DFT results

Calculations on SrAlSiH (P3m1) with PET-OMAD-S (machine-learned potential) yield a G_VRH of 40.44 GPa, a Young's modulus (Voigt–Reuss–Hill average) of 96.38 GPa, a c11 of 137.4 GPa, a c12 of 41.22 GPa, a c13 of 24.47 GPa and a c33 of 59.15 GPa.

With PBE, we obtain for NaLiS (F-43m) a G_VRH of 11.60 GPa, a Young's modulus (Voigt–Reuss–Hill average) of 31.15 GPa, a highest Γ-point phonon frequency of the simulation cell of 349.4 cm-1, an energy relative to the composition-weighted average of Li2S and Na2S in their Fm-3m forms of 76.65 meV/atom, a Poisson's ratio (Voigt–Reuss–Hill average) of 0.343 and a longitudinal wave speed cL in a polycrystal of 5.313 km/s.